First-principles data

compound & space group & system & theory & remark & result \\
\hline
amorphous SiO₂–ZrO₂–Al₂O₃ (72.4 mol% SiO₂, 19.5 mol% ZrO₂, 8.1 mol% Al₂O₃) & - & - & r²SCAN+rVV10 & a learned potential made the glass & harmonic heat capacity (100 K) 0.238 J/(g K); harmonic heat capacity (150 K) 0.372 J/(g K); harmonic heat capacity (200 K) 0.484 J/(g K); harmonic heat capacity (250 K) 0.576 J/(g K); harmonic heat capacity (300 K) 0.652 J/(g K); harmonic heat capacity (400 K) 0.765 J/(g K) \\
wurtzite AlN & P63mc & B on Al's site next to Li on Al's site & DFT-HSE06 & the host may rearrange around B_Al–Li_Al(+1) & transition level above valence band (+1/0) 0.65 eV; transition level below conduction band (+1/0) 4.94 eV \\
C₁₅H₂₁N₂P & P1̄, triclinic & - & r²SCAN+rVV10 & - & distance to the next valence band 0.01 eV \\
Pu₂Ni₄GaSi₃ & P4̄m2, tetragonal & - & DFT-r2SCAN & - & electrons per atom (filled shells, Pu 6d) 2.8; band centre from the Fermi level (filled shells, Pu 6d) -3.43 eV; electrons per atom (filled shells, Pu 5f) 5.2; band centre from the Fermi level (filled shells, Pu 5f) -1.27 eV; electrons per atom (filled shells, Ni 3d) 8.8; band centre from the Fermi level (filled shells, Ni 3d) -2.27 eV \\
Rb₂UBr₂Cl₄ & C2/m, monoclinic & - & r²SCAN+U & - & effective density of valence states at 300 K 5.2e+20 per cm³; distance to the next valence band of its spin 0.02 eV; distance to the valence top of the other spin 1.27 eV \\
KDyW₂O₈ & C2/c, monoclinic & - & r²SCAN shifted to the HSE06 gap & - & refractive index at long wavelengths 2.05; electronic permittivity 4.22; refractive index at 589 nm 2.10; birefringence at long wavelengths 0.048; birefringence at 589 nm 0.051; Abbe number 31 \\
Y₃NbO₇(210) surface & P1̄, triclinic & outermost layer 2 O, subsurface O, O, 2 O and O, from the bulk band edges & DFT-HSE06 & - & surface electron affinity 2.79 eV \\
NiPtSn & P2₁/m, monoclinic & - & DFT-r2SCAN & - & electrons per atom (filled shells, Sn 5p) 2.7; band centre from the Fermi level (filled shells, Sn 5p) -4.34 eV \\